DFT results

According to PBEsol, InTe (I4/mcm) has a volume of the unit cell (Z = 8) of 489.9 Å³ and a volume per atom of 30.62 Å³.